Calculated properties

Formula & Space group & System & Method & Remark & Net moment [μB per atom] \\
\hline
Ga$_6$Ni$_2$Zr$_3$ & Pmmn & - & r2SCAN & - & 0.00 \\
Ir$_2$Ni$_5$Co & Pbam & - & r2SCAN & - & 0.98 \\
V5Te8 & C2/m & - & r2SCAN+rVV10 & - & 0.71 \\
Sn$_3$Rb$_2$O$_7$ & Pnma & - & r2SCAN & - & 0.00 \\
Mn2GaC MAX phase & P63/mmc & - & rSCAN & - & 1.20 \\
KHfCl14 & P1 & - & r2SCAN+rVV10 & - & 0.06 \\
PtRuCr$_4$ & F$\bar{4}$3m & - & r2SCAN & - & 0.00 \\
Cr$_2$InTe$_4$ & Fd$\bar{3}$m & - & r2SCAN+rVV10 & - & 0.97 \\
B2 YRh & Pm-3m & - & BLYP & - & 0.00 \\
FeCoRbF$_6$ & P$\bar{1}$ & - & r2SCAN+U & - & 0.00 \\
Ni$_2$Fe & Cmcm & (001) slab, film thickness 5.2 Å & HSE06 & doubtful: the cells may be in different spin or electronic states, so their differences needn't come from the stated change & 1.62 \\
Ru$_4$MnV$_3$ & R$\bar{3}$m & - & r2SCAN & - & 0.00 \\
Ti3Ni2Zn3 & P-62m & - & r2SCAN & - & 0.00 \\
Co5Ir & Pmmn & - & r2SCAN & - & 1.74 \\
AgScCr2O7 & C2 & - & r2SCAN+U & - & 0.18 \\
TiCoO$_3$ & R3c & - & r2SCAN & - & 0.00 \\